[r2SCAN+rVV10] AlHSe [P21/c]: total magnetic moment per atom = 0.00 Bohr magnetons per atom
[r²SCAN] Sc2Co2Ga [Immm]: total magnetic moment per atom = 0.00 Bohr magnetons per atom
[HSE06] PbPtSe2 [P-3m1, no. 164]: total magnetic moment per atom = 0.00 Bohr magnetons per atom
[r²SCAN] Tl2BiSbS4 [Cm, no. 8]: total magnetic moment per atom = 0.00 Bohr magnetons per atom
[r2SCAN+rVV10] AlSeCl7 [P3, no. 143]: total magnetic moment per atom = 0.00 Bohr magnetons per atom
[PBE] CsAlO2 [Fd-3m]: total magnetic moment per atom = 0.00 Bohr magnetons per atom
[r²SCAN] KBaFeO2 [P4/nmm] (remark: the magnetic order is undecided): total magnetic moment per atom = 0.60 Bohr magnetons per atom
[PBEsol] RbAu [Cmcm]: total magnetic moment per atom = 0.00 Bohr magnetons per atom
[PBE] Y2ScAs2 [P4/mbm, no. 127]: total magnetic moment per atom = 0.00 Bohr magnetons per atom
[r2SCAN+rVV10] Cs2HgPdBr6 [I4/mmm, no. 139]: total magnetic moment per atom = 0.00 Bohr magnetons per atom
[PBEsol] RaSr3 [Pm-3m]: total magnetic moment per atom = 0.00 Bohr magnetons per atom
[r²SCAN] SrIn4P [Cmcm, no. 63]: total magnetic moment per atom = 0.00 Bohr magnetons per atom
[r²SCAN] LiMnRhAs [F-43m, no. 216]: total magnetic moment per atom = 1.01 Bohr magnetons per atom
[r2SCAN+rVV10] IrSnAs [Pmn2_1, no. 31]: total magnetic moment per atom = 0.00 Bohr magnetons per atom
[r²SCAN] Eu2SiO4 (europium(II) orthosilicate) [P-3m1, no. 164] (remark: the magnetic order is undecided): total magnetic moment per atom = 2.00 Bohr magnetons per atom [observed: Eu2SiO4 (orthorhombic, Pnma): saturation moment per atom 1.86 μB (single crystal, 0 K)]
[r²SCAN] Os2Pd2Be3 [I4/mmm, no. 139]: total magnetic moment per atom = 0.00 Bohr magnetons per atom